{"formula": "AcP3N6", "sg": "Ibam", "xc": "r²SCAN shifted to the HSE06 gap", "onset of direct absorption at 1 per μm [eV]": 3.94, "calculated onset above band gap [eV]": 1.14, "onset of direct absorption at 10 per μm [eV]": 4.78, "direct absorption at 589 nm [per μm]": 0.00, "efficiency of an ideal solar cell 0.5 μm thick by direct absorption [%]": 1.2}
{"formula": "Ca10VO4(PO4)5F2", "sg": "Pm", "xc": "r²SCAN shifted to the HSE06 gap", "onset of direct absorption at 1 per μm [eV]": 5.65, "calculated onset above band gap [eV]": 0.02, "onset of direct absorption at 10 per μm [eV]": 6.31, "direct absorption at 589 nm [per μm]": 0.00, "efficiency of an ideal solar cell 0.5 μm thick by direct absorption [%]": 0.0}
{"formula": "BiAlTeO6", "sg": "P312", "xc": "r²SCAN shifted to the HSE06 gap", "onset of direct absorption at 1 per μm [eV]": 4.05, "calculated onset above band gap [eV]": 0.17, "onset of direct absorption at 10 per μm [eV]": 4.53, "direct absorption at 589 nm [per μm]": 0.00, "efficiency of an ideal solar cell 0.5 μm thick by direct absorption [%]": 0.0}
{"formula": "Sr2MnTe2F2", "sg": "P-4m2", "xc": "r²SCAN shifted to the HSE06 gap", "onset of direct absorption at 1 per μm [eV]": 2.97, "calculated onset above band gap [eV]": 0.37, "onset of direct absorption at 10 per μm [eV]": 3.36, "direct absorption at 589 nm [per μm]": 0.00, "efficiency of an ideal solar cell 0.5 μm thick by direct absorption [%]": 4.2}
{"formula": "Li2PbCdBr6", "sg": "R3", "xc": "r²SCAN shifted to the HSE06 gap + SOC", "onset of direct absorption at 1 per μm [eV]": 3.62, "calculated onset above band gap [eV]": 0.04, "onset of direct absorption at 10 per μm [eV]": 3.73, "direct absorption at 589 nm [per μm]": 0.00, "efficiency of an ideal solar cell 0.5 μm thick by direct absorption [%]": 0.8}
{"formula": "Cd3MnCl8", "sg": "R-3m", "xc": "r²SCAN+U+rVV10 shifted to the HSE06 gap", "onset of direct absorption at 1 per μm [eV]": 5.29, "calculated onset above band gap [eV]": 0.98, "onset of direct absorption at 10 per μm [eV]": 5.97, "direct absorption at 589 nm [per μm]": 0.00, "efficiency of an ideal solar cell 0.5 μm thick by direct absorption [%]": 0.0}
{"formula": "TlMnBrCl2", "sg": "P4/mmm", "xc": "r²SCAN+U+rVV10 shifted to the HSE06 gap", "onset of direct absorption at 1 per μm [eV]": 4.84, "calculated onset above band gap [eV]": 0.24, "onset of direct absorption at 10 per μm [eV]": 5.11, "direct absorption at 589 nm [per μm]": 0.00, "efficiency of an ideal solar cell 0.5 μm thick by direct absorption [%]": 0.0}
{"formula": "CH5NTeZn", "sg": "Pbca", "xc": "r²SCAN+rVV10 shifted to the HSE06 gap", "onset of direct absorption at 1 per μm [eV]": 3.89, "calculated onset above band gap [eV]": 0.01, "onset of direct absorption at 10 per μm [eV]": 4.25, "direct absorption at 589 nm [per μm]": 0.00, "efficiency of an ideal solar cell 0.5 μm thick by direct absorption [%]": 0.1}
{"formula": "In2HfBr6", "sg": "R-3", "xc": "r²SCAN+rVV10 shifted to the HSE06 gap", "onset of direct absorption at 1 per μm [eV]": 3.54, "calculated onset above band gap [eV]": 0.17, "onset of direct absorption at 10 per μm [eV]": 3.70, "direct absorption at 589 nm [per μm]": 0.00, "efficiency of an ideal solar cell 0.5 μm thick by direct absorption [%]": 1.0}
{"formula": "NaBrF6", "sg": "R-3", "xc": "r²SCAN shifted to the HSE06 gap", "onset of direct absorption at 1 per μm [eV]": 5.37, "calculated onset above band gap [eV]": 0.01, "onset of direct absorption at 10 per μm [eV]": 5.38, "direct absorption at 589 nm [per μm]": 0.00, "efficiency of an ideal solar cell 0.5 μm thick by direct absorption [%]": 0.0}
{"formula": "ThV2O6(SeO3)", "sg": "Pbcm", "xc": "r²SCAN shifted to the HSE06 gap", "onset of direct absorption at 1 per μm [eV]": 3.73, "calculated onset above band gap [eV]": 0.09, "onset of direct absorption at 10 per μm [eV]": 4.38, "direct absorption at 589 nm [per μm]": 0.00, "efficiency of an ideal solar cell 0.5 μm thick by direct absorption [%]": 0.5}
{"formula": "C4H4N2S2", "sg": "P21/c", "xc": "r²SCAN+rVV10 shifted to the HSE06 gap", "onset of direct absorption at 1 per μm [eV]": 3.37, "calculated onset above band gap [eV]": 0.09, "onset of direct absorption at 10 per μm [eV]": 3.62, "direct absorption at 589 nm [per μm]": 0.00, "efficiency of an ideal solar cell 0.5 μm thick by direct absorption [%]": 1.8}